Computed values

HSE gives Mg6 O8 Ti1 in Fm-3m a lattice thermal conductivity in its best direction at 600 K by the Boltzmann equation in HSE06 of 5.71 W/(m K).